{"compound": "B3P2Sb", "space_group": "P3m1, No. 156", "system": "-0.5% biaxial strain in the (0001) plane", "method": "DFT (r2SCAN)", "elastic strain energy [meV per atom]": 0.848, "mean biaxial stress (tension positive) [GPa]": -1.856}
{"compound": "FrOsF6", "space_group": "R-3, No. 148", "method": "DFT (r2SCAN)", "avg. Bader charge (Fr) [e]": 0.98, "avg. Bader charge (Os) [e]": 2.76, "avg. Bader charge (F) [e]": -0.62}
{"compound": "Hf3FeRu4", "space_group": "P4/mmm, No. 123", "method": "DFT (r2SCAN)", "unscreened Drude plasma energy [eV]": 4.43, "minimum Drude plasma frequency over polarization directions [eV]": 4.20, "energy of the lowest-lying plasmon [eV]": 15.32, "solar absorptance αs (opaque) [%]": 46, "T_vis of a 10 nm film [%]": 17, "width of the hyperbolic frequency range [eV]": 0.00}
{"compound": "rhombohedral LaOF", "space_group": "R-3m, No. 166", "system": "Tb(La) defect, in the growth that favours it most", "method": "r2SCAN with HSE06 band edges", "remark": "further charges may be stable", "defect formation energy E^f for a mid-gap Fermi level [eV]": 0.33}
{"compound": "Cu2Cd0.083Mg0.917SiSe4", "space_group": "Pmn21", "system": "random alloy", "method": "hybrid DFT (HSE06)", "calculated band gap with SOC [eV]": 2.04, "calculated bowing parameter b of the energy gap [eV]": 0.15}
{"compound": "TaPt2Se3Te3", "space_group": "Cm, No. 8", "system": "(010) surface, 7.7 Å film", "method": "SOGGA", "surface ionization potential (IP) [eV]": 5.00}
{"compound": "CaRuCl6", "space_group": "C2/m, No. 12", "method": "r2SCAN+rVV10", "VB1–VB2 splitting in the spin channel of the VBM [eV]": 0.52}
{"compound": "CuAuTeSe3", "space_group": "P2_1/m, No. 11", "system": "hole transport", "method": "HSE06+SOC", "thermoelectric power at 900 K and a carrier density of 1e+19 cm⁻³ [μV K⁻¹]": 180, "thermoelectric power at 900 K and a carrier density of 1e+20 cm⁻³ [μV K⁻¹]": 211, "thermoelectric power at 900 K and a carrier density of 1e+21 cm⁻³ [μV K⁻¹]": 106}